Computed values

Within LDA, AgRb2GaF6 in P-3m1, trigonal is found to have a unit cell volume (Z = 1) of 173.1 Å³.
Within MACE-MPA-0 (machine-learned potential), La2Ni2GeSi in P-6m2, hexagonal is found to have a unit cell volume of 127.0 Å³, a number of atoms in the cell of 6 and a volume per atom of 21.17 Å³.
Within r2SCAN, SrCa2Zr2O7 in Cmc2_1, orthorhombic is found to have a unit cell volume of 667.7 Å³ and a number of atoms in the cell of 48.
Be5Te4S in Cc, monoclinic was studied in r2SCAN+rVV10, where its unit cell volume equals 823.6 Å³ and its number of formula units Z equals 4.
ordered Mg0.4Hg0.6Se in I-4m2, tetragonal was studied in r2SCAN+rVV10, where its unit cell volume (20 atoms) equals 554.6 Å³ and its volume per atom equals 27.73 Å³.
Hf2GeTiO8 in Cmmm was studied in N12, where its unit cell volume equals 262.7 Å³ and its number of atoms in the cell equals 24.
karrooite (MgTi2O5) in Cmcm, orthorhombic was studied in PBEsol, where its unit cell volume equals 361.5 Å³, its number of formula units Z equals 4 and its volume per atom equals 11.30 Å³.
TaSiC2 in P-6m2, hexagonal was studied in PBE, where its unit cell volume equals 48.10 Å³ and its number of atoms in the cell equals 4.
Within LAK, La3AlO in Pm-3m, cubic is found to have a unit cell volume of 133.7 Å³, a number of formula units Z of 1 and a volume per atom of 26.74 Å³.
CsRb3Gd4Se8 in R-3m was studied in HISS, where its unit cell volume (hexagonal axes) equals 1527 Å³, its number of atoms in the cell equals 48 and its volume per atom equals 31.82 Å³.
Y3ZnCu2 in P4/mmm, tetragonal was studied in r2SCAN+D3(BJ)+SOC, where its unit cell volume (6 atoms) equals 125.6 Å³ and its volume per atom equals 20.93 Å³.
NaCu3Se2 in P4/nmm, tetragonal was studied in HSE06, where its unit cell volume (12 atoms) equals 214.6 Å³.